Simulation summary

When PbBa2BrCl5 (space group Cm, monoclinic) is calculated with r2SCAN, the total magnetic moment per formula unit is 0.00 μB.

When AgIn3As2S2 (space group P-4m2) is calculated with r²SCAN+rVV10, the total magnetic moment per formula unit is 0.00 μB.

When NiCa9 (space group P-3m1, trigonal) is calculated with PBE, the total magnetic moment per formula unit is 0.00 μB.

When Fe2O3 (space group Cmc21) is calculated with r²SCAN+U+rVV10, the total magnetic moment per formula unit is 0.00 μB.

When Mn3SrO4 (space group Cmmm, orthorhombic) is calculated with PBEsol+SOC (remark: another spin order may be lower), the total magnetic moment per formula unit is 10.97 μB.

When Mn2YRbO6 (space group P-6m2, hexagonal) is calculated with PBE (remark: another spin order may be lower), the total magnetic moment per formula unit is 5.98 μB.

When CuGe2O5 (space group P-1, triclinic) is calculated with AK13 (remark: another spin order may be lower), the total magnetic moment per formula unit is 1.00 μB.

When Ba2O2F2 (space group C2/m, monoclinic) is calculated with r²SCAN+rVV10, the total magnetic moment per formula unit is 0.00 μB.

When PtFe2Ba4O10 (space group Cmce, orthorhombic) is calculated with r²SCAN+U, the total magnetic moment per formula unit is 8.00 μB.

We ran RPBE on Ni3Co3Fe2 (space group P-4m2, tetragonal) (remark: another spin order may be lower) and found that its total magnetic moment per formula unit is 12.16 μB.

When AlFe2Tb (space group P-3m1, trigonal) is calculated with r2SCAN (remark: 4f moments left out), the total magnetic moment per formula unit is 4.33 μB.

We ran r2SCAN on scheelite YbAsO4 and found that its total magnetic moment per formula unit is 0.00 μB.

We ran HSE06 on TlAuRb2 (space group Cmcm, orthorhombic) and found that its total magnetic moment per formula unit is 0.00 μB.

When InCo2Y2 (space group Immm, orthorhombic) is calculated with PBEsol, the total magnetic moment per formula unit is 0.41 μB.

When Ga3Cs (space group I-4m2, tetragonal) is calculated with PBE, the total magnetic moment per formula unit is 0.00 μB.

We ran r²SCAN+rVV10 on NbIn15Ag16Te24Se8 (space group P1, triclinic) (remark: the magnetic order is undecided) and found that its total magnetic moment per formula unit is 2.00 μB.